Calculated properties

* rock-salt AlSb: PBEsol volume of the conventional unit cell (8 atoms) 184.5 Å³, volume per atom 23.06 Å³
* NbMoO5 [P4/nmm, tetragonal]: WC volume of the unit cell 194.6 Å³, number of atoms in the cell 14
* Ca2Pd4Ge3 [Cmce, orthorhombic]: r2SCAN unit cell volume (Z = 4) 647.3 Å³
* PbSnP2 [P-6m2, hexagonal]: PET-MAD-S 1.6 (machine-learned potential) cell volume 109.9 Å³, number of formula units Z 1
* AgNi2SbTe4 [I-42m, tetragonal]: PBEsol unit cell volume (16 atoms) 436.3 Å³
* Li2CuW2O8 [P-1, triclinic]: LDA+U volume of the unit cell 131.2 Å³, number of formula units Z 1
* AlB2-type YB2 [P6/mmm, hexagonal]: PBE cell volume V 36.26 Å³, number of atoms in the cell 3
* La2Pd4PtAu3Ag2 [Pm, monoclinic]: HSE06 volume of the conventional unit cell 231.1 Å³, number of formula units Z 1
* MoNi6Zn [P4/mmm]: HSE06 unit cell volume (Z = 1) 89.99 Å³
* zinc-blende InAs [F-43m, cubic]: HSE06+D3 conventional cell volume 218.6 Å³, number of formula units Z 4
* TiS2 [P-3m1, trigonal]: PBE+D3(BJ) cell volume 53.90 Å³, number of formula units Z 1, volume per atom 17.97 Å³
* (C6H10N2)(ClO4)2 [P-1]: r²SCAN+rVV10 cell volume (Z = 1) 266.3 Å³
* MgHfIr2 [Immm, orthorhombic]: PBEsol cell volume V (Z = 2) 126.3 Å³
* BaSrInTaO6 [I-4, tetragonal]: r2SCAN unit cell volume 278.0 Å³, number of atoms in the cell 20, volume per atom 13.90 Å³
* Ga2Al2PBi3 [R3m]: PET-MAD-S 1.6 (machine-learned potential) conventional cell volume (hexagonal axes, 24 atoms) 702.0 Å³
* NbIr3Al2 [P4/mmm]: PBEsol unit cell volume (6 atoms) 84.67 Å³, volume per atom 14.11 Å³
* Ag2InBSe4 [I-4, tetragonal]: r²SCAN+D3(BJ) unit cell volume (Z = 2) 369.4 Å³
* A15 Mo3Al [Pm-3n, cubic]: PBEsol unit cell volume 119.3 Å³, number of atoms in the cell 8, volume per atom 14.91 Å³
* SbSBr [Pnma, orthorhombic]: PBEsol unit cell volume (Z = 4) 314.4 Å³, volume per atom 26.20 Å³
* NiInGe [R3m, rhombohedral]: r2SCAN unit cell volume (hexagonal axes, 63 atoms) 1048 Å³
* NbRu4Mo [P-6m2, hexagonal]: r2SCAN volume of the unit cell (Z = 1) 87.84 Å³, volume per atom 14.64 Å³
* Nb4CrN5 [C2/m]: PET-OMat-S (machine-learned potential) unit cell volume (20 atoms) 212.7 Å³
* AgCu3Co4O12 [Im-3, cubic]: r2SCAN cell volume (40 atoms) 352.4 Å³, volume per atom 8.810 Å³
* BaSrHf2O6 [Imm2, orthorhombic]: r2SCAN unit cell volume 280.8 Å³, number of atoms in the cell 20
* B3S3Br3 [P21/c]: r²SCAN+rVV10 unit-cell volume (Z = 4) 884.9 Å³
* TiTe3 [P21/m]: r²SCAN+D3(BJ)-ATM conventional cell volume (8 atoms) 218.0 Å³
* Y12Co5Sb [Immm, orthorhombic]: r2SCAN unit cell volume (Z = 2) 895.7 Å³
* LiPtSn [P6_3/mmc, hexagonal]: r2SCAN unit cell volume 104.3 Å³, number of formula units Z 2
* MgZrPd2 [Cmmm, orthorhombic]: r2SCAN cell volume 279.1 Å³, number of atoms in the cell 16, volume per atom 17.44 Å³
* ZnHfN2 [P3m1]: r2SCAN unit cell volume 48.19 Å³, number of formula units Z 1
* TaAg3 [Fm-3m]: EAM (force field) unit cell volume (Z = 4) 285.7 Å³
* stannite-type Cu2HgGeS4: HSE12+SOC cell volume V 321.2 Å³, number of atoms in the cell 16